Calculated properties

[DFT-r2SCAN] YAg2F6 [Immm]: on-site magnetic moment m_Ag = 0.34 Bohr magnetons
[EAM (force field)] FeCoPd6 [P4/mmm], (001) in-plane biaxial strain of -0.75%: V/N = 13.9 A^3/atom
[DFT-PBEsol] ScBN2 [C2/m], -2% uniaxial strain parallel to [100]: V/N = 9.0 A^3/atom
[r2SCAN+SOC] C3H9Li2NO7S [P-1], p-type transport (remark: The holes are so heavy that they may hop rather than move in bands, which the calculation assumes): thermoelectric power at 900 K and a carrier density of 1e+18 cm⁻³ = 871 μV K⁻¹, thermoelectric power at 900 K and a carrier density of 1e+19 cm⁻³ = 673 μV K⁻¹, thermoelectric power at 900 K and a carrier density of 1e+20 cm⁻³ = 474 μV K⁻¹, thermoelectric power at 900 K and a carrier density of 1e+21 cm⁻³ = 277 μV K⁻¹
[DFT-r2SCAN] α-lithium amide [I-4]: energy above the ground-state hull = 0.0 meV per atom, cohesion energy = 3.32 eV atom⁻¹, theoretical density = 1.22 g cm⁻³ [observed: density = 1.18 g/cm³ (298 K)]
[r2SCAN+rVV10] BaMgMnTe3 [Cmcm], at 300 K: frequency below which phonons contribute 50% of κL in 100 nm grains = 46 1/cm, frequency below which phonons contribute 90% of κL in 100 nm grains = 90 1/cm
[r2SCAN with HSE06 band edges] Ba3SrZn2W2O12 [R3m], W monovacancy, 3a (0, 0, 0.87): (3+/2+) defect level above the top of the valence band = 1.59 eV, (3+/2+) defect level below the bottom of the conduction band = 2.89 eV, (-/2-) defect level above the top of the valence band = 2.15 eV, (-/2-) defect level below the bottom of the conduction band = 2.33 eV
[r2SCAN-L] CaAu5 [F-43m]: V/N = 20.3 A^3/atom
[r2SCAN+rVV10] FrCeS2 [R-3m]: E_VBM − E_VBM(opposite spin) = 2.04 eV, width of the fully spin-polarized energy window above the CBM = 0.12 eV
[DFT-PBEsol] KTaAs2 [I-42d]: conduction-band effective mass = 0.69 m_0
[r2SCAN shifted to the HSE06 gap] Rb2Mg3PaF12 [R-3m]: threshold energy for direct absorption of 1 per micrometer = 6.33 eV, computed absorption onset energy minus bandgap = 2.77 eV, threshold energy for direct absorption of 10 per micrometer = 6.76 eV, absorption coefficient at 589 nm from direct transitions = 0.00 per μm, theoretical maximum power conversion efficiency of a 0.5 μm thick solar cell from direct absorption = 0.0 %
[DFT-PBEsol] α-sodium azide: static dielectric constant = 5.0 [observed: NaN3 (R-3m): static permittivity = 6.4]
[DFT-r2SCAN] BaMgPt [Pnma]: nearest-neighbour bond length d(Mg–Pt) = 2.71 Å, nearest-neighbour bond length d(Ba–Pt) = 3.30 Å
[r2SCAN+rVV10 shifted to the HSE06 gap] AgGaTeS [Cc]: computed absorption onset energy minus bandgap = 0.19 eV, threshold energy for direct absorption of 10 per micrometer = 2.72 eV, absorption coefficient at 589 nm from direct transitions = 2.9 per μm, theoretical maximum power conversion efficiency of a 0.5 μm thick solar cell from direct absorption = 24.4 %
[HSEsol] antiperovskite Gd3AlC: frequency of the lowest Γ-point optical mode (negative values denote imaginary frequencies) = 67.34 1/cm
[DFT-r2SCAN] monoclinic zinc orthoborate: electron occupation of the 3d subshell per zinc atom = 9.9, VBM-referenced center of mass of the occupied Zn 3d partial DOS = -4.31 eV, electron occupation of the 2p subshell per boron atom = 1.0, VBM-referenced center of mass of the occupied B 2p partial DOS = -4.87 eV, electron occupation of the 2p subshell per oxygen atom = 5.2, VBM-referenced center of mass of the occupied O 2p partial DOS = -3.36 eV
[r2SCAN+rVV10] Pm-3m TbZn(100) on Fm-3m CaS(100) (remark: this method failed a lab check: work of separation): ideal work of separation = 0.940 J/m²
[r2SCAN+U] AgMgCrF6 [P-31c], for T = 300 K: percentage ratio of third-order to harmonic forces under classical thermal sampling = 19, 100 × τ_4ph⁻¹/τ_total⁻¹ for heat-carrying modes = 15, 100 × κC/(κP + κC) = 14
[DFT-r2SCAN] Sr2Cu4InGa3 [P-4m2]: magnitude of the In quadrupole coupling constant = 150 MHz, highest pure quadrupole resonance frequency of indium = 25.0 MHz
[DFT-r2SCAN] Zr3Ag2 [I4/mmm]: net magnetic moment μ = 0.00 μB/atom
[DFT-r2SCAN] Fe3Co [I4/mmm]: interband ε2 at 3 eV = 16, interband ε2 at 5 eV = 5.8
[PET-OMat-S (machine-learned potential)] Ca2RhAgN [P4/mmm]: single-crystal elastic constant C44 = 28.63 GPa, polycrystalline Poisson's ratio ν (Hill average) = 0.269, longitudinal acoustic velocity (polycrystalline average) = 4.930 km/s, aggregate shear-wave velocity VS = 2.771 km/s, elastic Debye temperature θD = 340.4 K
[DFT-r2SCAN] NaScGe2O6 [C2/c]: theoretical density = 4.13 g cm⁻³, energy relative to competing phases = -25 meV per atom, cohesion energy = 5.39 eV atom⁻¹
[r2SCAN+rVV10] Pt2IrO6 [C2/m] (remark: without LO-TO splitting): highest optical phonon frequency at Γ = 615 1/cm
[DFT-r2SCAN] full-Heusler Fe2NbAl [Fm-3m]: V/N = 12.7 A^3/atom
[DFT-r2SCAN] La3Cu3Si [C2/m]: DOS at EF = 0.66 per eV per atom
[DFT-r2SCAN] Cd2VO3(PO4) [Cm]: Vzz(P) = 4.16 ×10²¹ V/m², quadrupole asymmetry parameter for phosphorus = 0.15
[DFT-r2SCAN] YTiN2 [P3]: ΔEf = -1.86 eV atom⁻¹
[DFT-r2SCAN] α-quartz silicon dioxide, substitutional B on the Si site paired with substitutional Mg on the Si site: (0/-) defect level above the top of the valence band = 2.36 eV, (-/2-) defect level above the top of the valence band = 2.42 eV
[r2SCAN+rVV10] Rb3CuMg2Cl9 [C2/m]: VB1–VB2 splitting in the spin channel of the VBM = 0.35 eV
[DFT-r2SCAN] Cu5Te4 [Pmm2]: V/N = 22.8 A^3/atom
[mBEEF] Nb3Se [Pm-3n]: V/N = 16.5 A^3/atom